{"formula": "cubic ScCuCoGa", "sg": "No. 216", "xc": "r²SCAN", "remark": "doubtful: a missing or small moment may come from starting with too little spin, or none", "conventional cell volume (Z = 4) [Å³]": 219.4, "volume per atom [Å³]": 13.71}
{"formula": "hexagonal HfZrAsP", "sg": "No. 187", "xc": "GGA-PBEsol", "cell volume V [Å³]": 148.5, "number of formula units Z": 2}
{"formula": "monoclinic MgNb2C", "sg": "No. 8", "xc": "r²SCAN", "unit cell volume [Å³]": 128.2, "number of formula units Z": 2}
{"formula": "trigonal Ba3Bi2CdO9", "sg": "No. 164", "xc": "r²SCAN", "conventional cell volume (Z = 1) [Å³]": 235.3, "volume per atom [Å³]": 15.69}
{"formula": "fcc Ir", "xc": "GGA-PBE", "cell volume V (4 atoms) [Å³]": 57.93}
{"formula": "cubic HfIrAuIn", "sg": "No. 216", "xc": "PET-OMAD-S (machine-learned potential)", "unit cell volume (16 atoms) [Å³]": 283.7}
{"formula": "trigonal TiBr2", "sg": "No. 164", "xc": "HSEsol", "volume of the unit cell (3 atoms) [Å³]": 82.53, "volume per atom [Å³]": 27.51}
{"formula": "LaLu5N6", "sg": "C2/m", "xc": "SevenNet-l3i5 (machine-learned potential)", "volume of the conventional unit cell (24 atoms) [Å³]": 343.1}
{"formula": "cubic TiTaMoAl", "sg": "No. 216", "xc": "HSE", "volume of the conventional unit cell (16 atoms) [Å³]": 258.2}
{"formula": "hexagonal Ta4TiN5", "sg": "No. 187", "xc": "PET-OMat-S (machine-learned potential)", "conventional cell volume [Å³]": 107.4, "number of formula units Z": 1}
{"formula": "α-nitrogen (N)", "xc": "PET-OMat-S+D3(BJ) (machine-learned potential)", "volume of the conventional unit cell [Å³]": 165.6, "number of atoms in the cell": 8, "volume per atom [Å³]": 20.70}
{"formula": "rhombohedral Cs5CuSbAs", "sg": "No. 160", "xc": "r2SCAN+D3(BJ)+SOC", "cell volume (hexagonal axes) [Å³]": 978.1, "number of atoms in the cell": 24}
{"formula": "trigonal Li3ScBi2", "sg": "No. 164", "xc": "GGA-PBEsol", "volume of the unit cell (Z = 1) [Å³]": 122.9}
{"formula": "Pb2NbSnO6", "sg": "I4mm", "xc": "GGA-PBEsol", "volume of the unit cell (20 atoms) [Å³]": 298.1}
{"formula": "rhombohedral Cd7S5Se2", "sg": "No. 160", "xc": "MACE-MPA-0 (machine-learned potential)", "conventional cell volume (hexagonal axes) [Å³]": 1150, "number of atoms in the cell": 42, "volume per atom [Å³]": 27.38}
{"formula": "orthorhombic ZnGa2O4", "sg": "No. 63", "xc": "GGA-PBEsol", "cell volume V [Å³]": 265.8, "number of atoms in the cell": 28}